## CrAs2 (space group P63/mmc, no. 194)
PET-OMat-S (machine-learned potential) results
unit-cell volume: 105.7 Å³
number of atoms in the cell: 6

## MnNbP2 (space group P-3m1)
MACE-MPA-0 (machine-learned potential) results
unit-cell volume (4 atoms): 56.96 Å³
volume per atom: 14.24 Å³

## InGaSc2O6 (space group Cm, no. 8)
PBE results
unit-cell volume: 263.0 Å³
number of atoms in the cell: 20

## Hg4S2SeTe (space group R3m, no. 160)
Stillinger-Weber (force field) results
unit-cell volume (hexagonal axes, 24 atoms): 665.5 Å³
volume per atom: 27.73 Å³